Crystal, Symmetry, Case, Functional, Remark, Result
RbO2H2F, P-421m, -, r2SCAN shifted to the HSE06 gap, -, "photon energy at which the direct absorption coefficient reaches 1 μm⁻¹ 6.70 eV; calculated E_onset − Eg 0.07 eV; photon energy at which the direct absorption coefficient reaches 10 μm⁻¹ 9.93 eV; absorption coefficient at 589 nm from direct transitions 0.00 per μm; ideal solar cell efficiency η (thickness L = 0.5 μm, direct absorption) 0.0 %"
Al3ScC3, "P6_3/mmc, no. 194", -, r2SCAN+rVV10, -, modulus of rigidity 152 GPa; Young modulus 355 GPa
Mo4W2TaTi2, "C2/m, no. 12", -, r2SCAN, -, volume 16.0 Å³ per atom
stannite CdAg2GeSe4, -, Er on the Cd site, r2SCAN+rVV10 with HSE06 band edges, 4f levels left out, E(+/0) - E_VBM 0.86 eV; E_CBM - E(+/0) 0.01 eV
SrMgGe2O6, C2/c, -, r2SCAN, -, pressure derivative of the band gap 49.6 meV/GPa; calculated bandgap volume deformation potential αV -5.26 eV; calculated aV (lowest direct gap) -4.83 eV; bulk modulus 106 GPa
MgBa2S2Cl2, "I4/mmm, no. 139", -, r2SCAN+rVV10, -, valence-band hole effective mass within the ab plane 0.62 m₀
Ag4SrSb2, "R-3m, no. 166", -, r2SCAN, -, "bare intraband plasma frequency ħω_p 2.22 eV; minimum principal-axis bare plasma energy ħω_p,min 2.07 eV; first (lowest) plasmon energy 11.39 eV; fraction of incident sunlight absorbed by an opaque specimen 56 %; luminous transmittance of a 10 nm thick film 21 %; width of the hyperbolic region 0.00 eV"
AgSiTeO6, "C2/c, no. 15", -, r2SCAN shifted to the HSE06 gap, -, "calculated E_onset − Eg 0.10 eV; photon energy at which the direct absorption coefficient reaches 10 μm⁻¹ 2.28 eV; absorption coefficient at 589 nm from direct transitions 0.00 per μm; ideal solar cell efficiency η (thickness L = 0.5 μm, direct absorption) 17.4 %"
K3Mg2Cl6F, I4/mmm, -, r2SCAN + SOC, -, spin splitting ΔEVB 0.00 meV; spin-splitting coefficient αVB 0.00 eV Å; spin-orbit-induced spin splitting in the conduction band 0.00 meV; spin-splitting parameter α of the conduction band 0.00 eV Å
Y6RuO12, R-3, "(10-11) surface, ending in O over YO", r2SCAN, -, magnetic moment within the atomic spheres of the uppermost Ru atoms 1.58 μ_B
Th2N2S, "P-3m1, no. 164", evaluated at temperature T = 600 K, r2SCAN, -, "single-grain lattice thermal conductivity κl (a axis, 100 nm grain) 6.5 W/(m·K); intragrain lattice thermal conductivity along b for a grain size of 100 nm 6.5 W/(m·K); κL ∥ c (within one 100 nm grain) 2.4 W/(m·K)"
In5Y, "Cmmm, no. 65", -, r2SCAN, elastically unstable, stiffness matrix element C44 -0.6 GPa; stiffness matrix element C55 22.2 GPa; stiffness matrix element C66 4.0 GPa
wollastonite-type CaGeO3, -, "La on the Ca site, 2i site at (0.26, 0.43, 0.71)", r2SCAN with HSE06 band edges, -, "zero-phonon line for hole capture in charge state 0 4.31 eV; lattice reorganization energy λ (h⁺ capture, initial q = 0) 2.36 eV; mean phonon energy of the q → q + 1 hole-capture transition with q = 0 46 meV; HR factor S, lower limit (h⁺ capture, charge state 0) 51.7"
Ga2GeS, "I-42d, no. 122", -, r2SCAN, -, energy spacing of the two uppermost valence bands 0.00 eV
Gd2Co17, R-3m, -, r2SCAN, -, real relative permittivity (n² − k²) at 633 nm -1.8; imaginary permittivity ε″ at 633 nm 21
BiYO3, "C2/c, no. 15", evaluated at temperature T = 600 K, r2SCAN, -, force from third-order IFCs as % of that from second-order IFCs at classical thermal displacements 23; % of heat-carrying phonon scattering from 4ph processes 26; percentage contribution of tunneling to thermal conductivity 36